Simulation summary

Formula	System	Method	Remark	ZPL position for hole capture by a center of charge 0 [eV]	Franck-Condon shift dFC for capture of a hole by a center of charge 0 [eV]	Mean energy of the phonons coupled to hole capture by a centre of charge 0 [meV]	Lower limit on the Huang–Rhys factor for hole capture by a center of charge 0	Classical hole capture barrier from the configuration coordinate diagram (initial charge 0) [eV]	PL band maximum ħω_max for radiative capture of a VBM hole in charge state 0 [eV]
α-Zn2V2O7	molybdenum-for-vanadium substitution	r2SCAN with HSE06 band edges	further charges may be stable	3.13	0.63	84	7.6	2.46	2.49